bct Sn (I4/mmm) was studied in PET-OMAD-S (machine-learned potential), where its volume of the unit cell equals 52.15 Å³ and its number of atoms in the cell equals 2.
cubic Al$_{4}$Cu$_{3}$Co (Im$\bar{3}$m) was studied in DFT-r2SCAN, where its cell volume equals 197.9 Å³ and its number of atoms in the cell equals 16.
Within DFT-HSE06, Cu2HgSnSTe3 (Cm) is found to have a cell volume of 448.7 Å³ and a number of formula units Z of 2.
NaCl-type ScS was studied in DFT (LDA), where its unit cell volume (8 atoms) equals 132.4 Å³.
Within DFT-PBE, cubic Co$_{3}$Lu$_{3}$Sb$_{4}$ (I$\bar{4}$3d) is found to have a conventional cell volume (40 atoms) of 825.6 Å³.
Within TM, ZrTaAg (P4/nmm) is found to have a volume of the unit cell (6 atoms) of 113.5 Å³.
hexagonal CdTe was studied in DFT-r2SCAN, where its unit cell volume equals 141.1 Å³, its number of atoms in the cell equals 4 and its volume per atom equals 35.28 Å³.
Within TM, hexagonal SnNi (P6/mmm) is found to have a volume of the unit cell (Z = 3) of 100.4 Å³ and a volume per atom of 16.74 Å³.
Within DFT-PBEsol, Ca2PdIn (Cmmm) is found to have a unit cell volume (8 atoms) of 192.0 Å³.
tetragonal InCo$_{2}$TiN (P4/mmm) was studied in DFT-r2SCAN (remark: doubtful), where its conventional cell volume equals 62.60 Å³ and its number of atoms in the cell equals 5.
Within MACE-MPA-0 (machine-learned potential), orthorhombic SnMnCu$_{2}$S$_{4}$ (Fmm2) is found to have a unit-cell volume of 659.1 Å³ and a number of atoms in the cell of 32.
Within r2SCAN+U, monoclinic CrRbF$_{4}$ (C2/c) is found to have a cell volume of 354.7 Å³ and a number of atoms in the cell of 24.
tetragonal Mo$_{5}$Ta (P4/mmm) was studied in PW91, where its volume of the conventional unit cell equals 97.34 Å³ and its number of atoms in the cell equals 6.
Ti4Zn (I4/mmm) was studied in DFT-PBEsol, where its cell volume V (Z = 2) equals 160.0 Å³.
Within DFT-PBEsol, orthorhombic SnAgAu$_{2}$ (Amm2) is found to have a volume of the unit cell of 294.2 Å³ and a number of formula units Z of 4.
Ru7B3 (P63mc) was studied in DFT-r2SCAN, where its cell volume equals 226.8 Å³, its number of atoms in the cell equals 20 and its volume per atom equals 11.34 Å³.
cubic Al$_{2}$Ga$_{3}$In$_{3}$As$_{8}$ (I$\bar{4}$3m) was studied in r2SCAN+rVV10, where its volume of the conventional unit cell equals 1569 Å³ and its number of formula units Z equals 4.
Within MACE-MPA-0 (machine-learned potential), LiAgBiNbO6 (R3) is found to have a unit cell volume (hexagonal axes) of 385.3 Å³ and a number of formula units Z of 3.
tetragonal Ba$_{3}$GeO$_{5}$ (I4/mcm) was studied in DFT-PBEsol, where its cell volume V equals 618.5 Å³ and its number of formula units Z equals 4.
tetragonal Pb$_{4}$PBiO (I4mm) was studied in DFT-PBEsol, where its unit cell volume (14 atoms) equals 375.8 Å³ and its volume per atom equals 26.84 Å³.
Within DFT-HSE06, trigonal ZnCdBeTe$_{3}$ (P3m1) is found to have a volume of the conventional unit cell of 172.2 Å³ and a number of formula units Z of 1.
Within SevenNet-l3i5 (machine-learned potential), trigonal NiPt$_{2}$Fe$_{3}$ (P3m1) is found to have a cell volume (Z = 1) of 81.78 Å³ and a volume per atom of 13.63 Å³.
orthorhombic AlNb$_{2}$ (Fmmm) was studied in DFT-r2SCAN, where its conventional cell volume (12 atoms) equals 207.8 Å³.
Co4NiSi10 (R-3m) was studied in DFT (LDA), where its unit cell volume (hexagonal axes) equals 552.6 Å³ and its number of atoms in the cell equals 45.
Within r2SCAN+D3(BJ)-ATM, trigonal Zn$_{2}$RbCsP$_{2}$ (P$\bar{3}$m1) is found to have a unit cell volume of 160.7 Å³ and a number of formula units Z of 1.
orthorhombic Ti$_{4}$CN$_{3}$ (Cmmm) was studied in DFT-PBEsol, where its volume of the conventional unit cell (16 atoms) equals 151.2 Å³ and its volume per atom equals 9.448 Å³.
monoclinic Sn$_{2}$Si$_{2}$SO$_{7}$ (Cm) was studied in DFT (LDA), where its unit-cell volume equals 296.3 Å³ and its number of atoms in the cell equals 24.
tetragonal ordered MgPbS$_{0.5}$Se$_{0.5}$Te (P4mm) was studied in rev-vdW-DF2, where its volume of the conventional unit cell equals 223.2 Å³ and its number of atoms in the cell equals 8.
Within r2SCAN+rVV10, orthorhombic CaBrCl (Pnma) is found to have a cell volume V of 329.0 Å³, a number of formula units Z of 4 and a volume per atom of 27.42 Å³.
Within DFT (LDA), trigonal ordered ZnS$_{0.5}$Te$_{0.5}$ (P3m1) is found to have a unit cell volume (4 atoms) of 91.02 Å³ and a volume per atom of 22.75 Å³.
trigonal Sm$_{2}$O$_{2}$S (P$\bar{3}$m1) was studied in DFT-PBEsol, where its unit-cell volume equals 84.59 Å³ and its number of formula units Z equals 1.
Within PET-OMAD-S (machine-learned potential), tetragonal Ag$_{3}$AuY$_{2}$ (P4mm) is found to have a volume of the conventional unit cell of 122.3 Å³ and a number of atoms in the cell of 6.